SrC<sub>18</sub> in P-62m; r2SCAN+rVV10; V<sub>zz</sub> at the Sr nucleus -8.07 ×10²¹ V/m²; η<sub>Q</sub>(Sr) 0.00; size of the Sr NMR quadrupolar coupling C<sub>Q</sub> 59.5 MHz; maximum strontium nuclear quadrupole resonance (NQR) frequency 9.92 MHz
köttigite (Zn<sub>3</sub>(AsO<sub>4</sub>)<sub>2</sub>·8H<sub>2</sub>O); r2SCAN+rVV10; Bader volume averaged over Zn sites 8.7 Å^3; Bader volume averaged over H sites 1.6 Å^3; Bader volume averaged over As sites 7.5 Å^3; Bader volume averaged over O sites 14.7 Å^3
BaHfS<sub>3</sub> in R-3c; MACE-MPA-0 (machine-learned potential); lowest Γ-point phonon frequency excluding acoustic modes (imaginary reported as negative) 18.40 cm-1
C<sub>10</sub>H<sub>10</sub>CuN<sub>6</sub>O<sub>6</sub> in P-1; HSE06; ε<sub>∞</sub> 2.69; refractive index n 1.64; birefringence Δn 0.240; electronic zero-frequency reflectivity R(0) 0.059; α<sub>e</sub> 29.8 Å³ per formula unit